Simulation summary

crystal, space group, functional, remark, result, measured
GaSeS, "P1, No. 1", r2SCAN+rVV10, -, DOS-weighted average of E − E_VBM over occupied S 3p states -3.16 eV, -
Hf₈Co₄SnSb₃, "Cm, No. 8", DFT-HSE06, -, calculated band gap E_g 0.00 eV, -
L12 trinickel silicide, -, AM05, -, formation energy per atom -0.56 eV/atom, "formation enthalpy -35.5 kcal/mol (β', cubic)"
Ba₂Pt₄SnSb₃, "P4̄m2, No. 115", DFT-r2SCAN, -, ε_2 at 0.5 eV excluding the intraband (Drude) term 60; ε_2 at 0.75 eV excluding the intraband (Drude) term 30; ε_2 at 1 eV excluding the intraband (Drude) term 22; ε_2 at 1.25 eV excluding the intraband (Drude) term 17; ε_2 at 1.5 eV excluding the intraband (Drude) term 17; ε_2 at 2 eV excluding the intraband (Drude) term 14, -
ScGaSn, "Cmcm, No. 63", DFT-r2SCAN, -, average QTAIM atomic volume of Sc 12.3 Å³; average QTAIM atomic volume of Ga 21.7 Å³; average QTAIM atomic volume of Sn 28.8 Å³, -
CsYbS₂, "R3̄m, No. 166", r2SCAN+rVV10, "may be too low, without LO-TO splitting", max. phonon frequency 270 cm-1, -
Cd₄Al₆MoO₁₆, "I4̄3m, No. 217", GW (G₀W₀@r2SCAN), -, calculated lowest direct bandgap 5.74 eV; renormalisation factor Z at the valence-band maximum 0.76; quasiparticle weight at the conduction band minimum 0.85; calculated E_gap with SO coupling 5.58 eV; calculated smallest direct gap including spin–orbit coupling (SOC) 5.73 eV, -
MnTiTe₃, "R3̄, No. 148", r2SCAN+rVV10, -, number of 3d electrons per manganese atom in filled states 5.4; occupied Mn 3d band centre relative to E_F -3.66 eV; number of 3d electrons per titanium atom in filled states 2.8; occupied Ti 3d band centre relative to E_F -2.55 eV; number of 5s electrons per tellurium atom in filled states 1.8; occupied Te 5s band centre relative to E_F -11.52 eV, -